| crystal | space group | method | remark | result |
|---|---|---|---|---|
| Au₇Ga₂In₂ | C2/m, monoclinic | PBEsol | - | volume of the conventional unit cell 426.7 Å³; number of atoms in the cell 22; volume per atom 19.39 Å³ |
| CsNaS | P6̄m2, hexagonal | HSE06 | - | unit cell volume (3 atoms) 97.84 Å³ |
| BaO₆Sc₂Sr₂ | I4/mmm, tetragonal | rigid-ion Morse (force field) | - | unit cell volume (22 atoms) 355.7 Å³ |
| GeSi₅ | P2₁, monoclinic | GFN1-xTB (tight binding) | - | volume of the conventional unit cell (Z = 2) 247.5 Å³ |
| rhombohedral bismuth | R3̄m, rhombohedral | r²SCAN | - | volume of the conventional unit cell (hexagonal axes) 220.2 Å³; number of atoms in the cell 6; volume per atom 36.70 Å³ |
| AsIn₃P₂ | Imm2, orthorhombic | r2SCAN+D3(BJ)-ATM | - | conventional cell volume (12 atoms) 316.1 Å³ |
| AsCu₂SbSr₂ | Imma, orthorhombic | r²SCAN | - | unit cell volume 574.0 Å³; number of formula units Z 4 |
| Zn2Au2O3 | C2/m | r²SCAN | - | cell volume V 374.9 Å³; number of atoms in the cell 28 |
| Ni₃Pt₂Th | Cmmm, orthorhombic | r²SCAN | - | unit cell volume (Z = 2) 186.8 Å³; volume per atom 15.57 Å³ |
| Ca2V2S3O3 | Fmm2 | PET-OMat-S (machine-learned potential) | not the ground state; doubtful: it relaxed to a cell whose proportions differ from the given one's by over 8% | cell volume V (Z = 4) 656.6 Å³; volume per atom 16.41 Å³ |
| KO₆SbSr₃ | C2/c, monoclinic | r²SCAN | - | unit cell volume (44 atoms) 694.8 Å³; volume per atom 15.79 Å³ |
| Br₆Cs₃Y | P2₁/c, monoclinic | r2SCAN+rVV10 | - | cell volume (Z = 2) 842.4 Å³; volume per atom 42.12 Å³ |